r2SCAN predicts that monoclinic Pd₈V₂Mg in C2/m has a plasma frequency of 2.20 eV, an rms band velocity at the Fermi level of 1.91 ×10⁵ m/s, a ρ_0λ product of 21.5 ×10⁻¹⁶ Ω m², a minimum unscreened plasma frequency of 2.09 eV, a maximum plasma frequency of 2.33 eV and a resistivity–mean free path product along the best axis of 18.9 ×10⁻¹⁶ Ω m².
r2SCAN gives tetragonal Au₉Ag₂Ge in P4/mmm a plasma frequency of 5.74 eV, an rms band velocity at the Fermi level of 7.81 ×10⁵ m/s, a ρ_0λ product of 12.8 ×10⁻¹⁶ Ω m², a minimum unscreened plasma frequency of 5.52 eV, a maximum plasma frequency of 5.84 eV and a resistivity–mean free path product along the best axis of 12.5 ×10⁻¹⁶ Ω m².
r2SCAN gives cubic V₄TaHf in F4̄3m a plasma frequency of 3.19 eV, an rms band velocity at the Fermi level of 2.04 ×10⁵ m/s, a ρ_0λ product of 12.1 ×10⁻¹⁶ Ω m² and a transport spin polarization of 9 %.
r2SCAN predicts that tetragonal CuNi₃Ca₂Ge₄ in P4̄m2 has a plasma frequency of 5.04 eV, an rms band velocity at the Fermi level of 5.84 ×10⁵ m/s, a ρ_0λ product of 11.9 ×10⁻¹⁶ Ω m², a minimum unscreened plasma frequency of 4.06 eV, a maximum plasma frequency of 5.46 eV and a resistivity–mean free path product along the best axis of 9.67 ×10⁻¹⁶ Ω m².
r2SCAN predicts that orthorhombic Pd₆Mg₅Si in Cmmm has a plasma frequency of 6.24 eV, an rms band velocity at the Fermi level of 7.81 ×10⁵ m/s, a ρ_0λ product of 10.4 ×10⁻¹⁶ Ω m², a minimum unscreened plasma frequency of 5.57 eV, a maximum plasma frequency of 6.60 eV and a resistivity–mean free path product along the best axis of 9.52 ×10⁻¹⁶ Ω m².
r2SCAN gives cubic Ag₄MgCa in F4̄3m a plasma frequency of 6.20 eV, an rms band velocity at the Fermi level of 8.12 ×10⁵ m/s and a ρ_0λ product of 11.3 ×10⁻¹⁶ Ω m².
r2SCAN predicts that tetragonal AgPd₃Mn₂ in P4/mmm has a plasma frequency of 4.26 eV, an rms band velocity at the Fermi level of 6.58 ×10⁵ m/s, a ρ_0λ product of 18.9 ×10⁻¹⁶ Ω m², a minimum unscreened plasma frequency of 3.06 eV, a maximum plasma frequency of 4.75 eV and a resistivity–mean free path product along the best axis of 15.2 ×10⁻¹⁶ Ω m².
r2SCAN predicts that orthorhombic Pd₂Ta in Immm has a plasma frequency of 5.56 eV, an rms band velocity at the Fermi level of 5.65 ×10⁵ m/s, a ρ_0λ product of 9.53 ×10⁻¹⁶ Ω m², a minimum unscreened plasma frequency of 3.81 eV, a maximum plasma frequency of 6.45 eV and a resistivity–mean free path product along the best axis of 7.19 ×10⁻¹⁶ Ω m².